First-principles data

Sr₂CoSe₂O₆Cl₂ in P2₁/c, monoclinic / r²SCAN+U / stiffness matrix element C44: 34.1 GPa / stiffness matrix element C55: 27.3 GPa / stiffness matrix element C66: 37.1 GPa / stiffness matrix element C15: -9.8 GPa / stiffness matrix element C25: 6.7 GPa / stiffness matrix element C35: 0.3 GPa
C₁₄H₁₈Br₂N₂Pd in P1̄, triclinic / r²SCAN+rVV10 / stiffness matrix element C44: 11.1 GPa / stiffness matrix element C55: 8.1 GPa / stiffness matrix element C66: 8.5 GPa / stiffness matrix element C14: -0.6 GPa / stiffness matrix element C15: -1.1 GPa / stiffness matrix element C16: -0.2 GPa
Rh₃Dy₂Si₅ in C2/c, monoclinic / r2SCAN / stiffness matrix element C46: -8.3 GPa
BiIn₈Mg₂ in P4/mmm, tetragonal / r2SCAN / stiffness matrix element C11: 52.4 GPa / stiffness matrix element C12: 32.1 GPa / stiffness matrix element C13: 38.7 GPa / stiffness matrix element C33: 63.8 GPa / stiffness matrix element C44: 5.8 GPa / stiffness matrix element C66: 7.5 GPa
La₂MgCBi in P4/mmm, tetragonal / r²SCAN+rVV10 / stiffness matrix element C11: 140 GPa / stiffness matrix element C12: 28.6 GPa / stiffness matrix element C13: 43.0 GPa / stiffness matrix element C33: 124 GPa / stiffness matrix element C44: 53.7 GPa / stiffness matrix element C66: 29.5 GPa
PtLa₄S₇ in C2/m, monoclinic / r2SCAN / stiffness matrix element C11: 98.1 GPa / stiffness matrix element C12: 41.0 GPa / stiffness matrix element C13: 40.6 GPa / stiffness matrix element C22: 146 GPa / stiffness matrix element C23: 66.8 GPa / stiffness matrix element C33: 88.9 GPa
InCa₄Ge₄ in C2/c, monoclinic / r2SCAN / stiffness matrix element C46: 0.6 GPa
Ca3Ni2Al7 in R-3m / r2SCAN / stiffness matrix element C11: 136 GPa / stiffness matrix element C12: 37.2 GPa / stiffness matrix element C13: 42.0 GPa / stiffness matrix element C33: 159 GPa / stiffness matrix element C44: 56.0 GPa / stiffness matrix element C14: -3.0 GPa
C₁₉H₁₆N₂O₄ in P1, triclinic / r²SCAN+rVV10 / stiffness matrix element C45: -2.5 GPa / stiffness matrix element C46: -0.3 GPa / stiffness matrix element C56: 0.7 GPa
GaCuYLa in F4̄3m, cubic / r2SCAN / stiffness matrix element C11: 96.8 GPa / stiffness matrix element C12: 46.2 GPa / stiffness matrix element C44: 27.6 GPa
La₄C₂Cl₅ in Immm, orthorhombic / r²SCAN+rVV10 / stiffness matrix element C44: 15.9 GPa / stiffness matrix element C55: 20.5 GPa / stiffness matrix element C66: 31.4 GPa
NiPrC₂ in Amm2, orthorhombic / r2SCAN / stiffness matrix element C11: 206 GPa / stiffness matrix element C12: 77.2 GPa / stiffness matrix element C13: 83.9 GPa / stiffness matrix element C22: 330 GPa / stiffness matrix element C23: 124 GPa / stiffness matrix element C33: 280 GPa